DFT results

When B2 TiFe is calculated with GGA-PBEsol, the volume of the unit cell (Z = 1) is 24.71 Å³.